[r2SCAN] intermetallic FeCo3Al2 in P4/mmm, #123: unit cell volume = 68.52 Å³, number of formula units Z = 1, volume per atom = 11.42 Å³